Crystal, Symmetry, Method, Result
Pd7Pt2Bi2, Imm2, r²SCAN, interband contribution to ε2 at 0.5 eV 114; interband contribution to ε2 at 0.75 eV 79; interband contribution to ε2 at 1 eV 56; interband contribution to ε2 at 1.25 eV 41; interband contribution to ε2 at 1.5 eV 34; interband contribution to ε2 at 2 eV 21
Zr3NiGe3, C2/m, r²SCAN, interband contribution to ε2 at 3 eV 15; interband contribution to ε2 at 5 eV 12
Mo2MnFe3, P63/mmc, r²SCAN, interband contribution to ε2 at 0.5 eV 99; interband contribution to ε2 at 0.75 eV 79; interband contribution to ε2 at 1 eV 55; interband contribution to ε2 at 1.25 eV 49; interband contribution to ε2 at 1.5 eV 43; interband contribution to ε2 at 2 eV 33
SrAg2, P6/mmm, r²SCAN, interband contribution to ε2 at 0.5 eV 43; interband contribution to ε2 at 0.75 eV 14; interband contribution to ε2 at 1 eV 6.5; interband contribution to ε2 at 1.25 eV 12; interband contribution to ε2 at 1.5 eV 19; interband contribution to ε2 at 2 eV 13
Mg5AgAu3, P63/mcm, r²SCAN, interband contribution to ε2 at 0.5 eV 120; interband contribution to ε2 at 0.75 eV 69; interband contribution to ε2 at 1 eV 52; interband contribution to ε2 at 1.25 eV 31; interband contribution to ε2 at 1.5 eV 21; interband contribution to ε2 at 2 eV 8.8
TeSe, Pmmn, r2SCAN+rVV10, interband contribution to ε2 at 3 eV 7.0; interband contribution to ε2 at 5 eV 4.7
NiPtCu6, P4/mmm, r²SCAN, interband contribution to ε2 at 0.5 eV 24; interband contribution to ε2 at 0.75 eV 35; interband contribution to ε2 at 1 eV 39; interband contribution to ε2 at 1.25 eV 31; interband contribution to ε2 at 1.5 eV 26; interband contribution to ε2 at 2 eV 17
LaY3Ag4, P4/mmm, r²SCAN, interband contribution to ε2 at 3 eV 6.4; interband contribution to ε2 at 5 eV 5.7
fluorite-type niobium dihydride, Fm-3m, r²SCAN, interband contribution to ε2 at 0.5 eV 28; interband contribution to ε2 at 0.75 eV 18; interband contribution to ε2 at 1 eV 17; interband contribution to ε2 at 1.25 eV 17; interband contribution to ε2 at 1.5 eV 19; interband contribution to ε2 at 2 eV 14
NiRuGe4, I4/mcm, r²SCAN, interband contribution to ε2 at 3 eV 18; interband contribution to ε2 at 5 eV 15
Ca2Pt6B, Fm-3m, r²SCAN, interband contribution to ε2 at 0.5 eV 33; interband contribution to ε2 at 0.75 eV 16; interband contribution to ε2 at 1 eV 19; interband contribution to ε2 at 1.25 eV 25; interband contribution to ε2 at 1.5 eV 39; interband contribution to ε2 at 2 eV 29
Sc8PtGa2, C2/m, r²SCAN, interband contribution to ε2 at 0.5 eV 56; interband contribution to ε2 at 0.75 eV 42; interband contribution to ε2 at 1 eV 37; interband contribution to ε2 at 1.25 eV 30; interband contribution to ε2 at 1.5 eV 27; interband contribution to ε2 at 2 eV 16